compound & space group & functional & result \\
\hline
Sc$_6$ZnBi$_2$ & P$\bar{6}$2m & r2SCAN & interband ε2 (0.5 eV) 19; interband ε2 (0.75 eV) 22; interband ε2 (1 eV) 23; interband ε2 (1.25 eV) 19; interband ε2 (1.5 eV) 25; interband ε2 (2 eV) 14 \\
HfNiRu$_2$B & P4/mmm & r2SCAN & interband ε2 (3 eV) 21; interband ε2 (5 eV) 12 \\